Calculations on Cu1 In3 P2 Se2 (P-4m2, No. 115) with PBEsol yield a bulk modulus of 65 GPa.

Calculations on VNi (I41/amd) with PBEsol yield a bulk modulus of 213 GPa.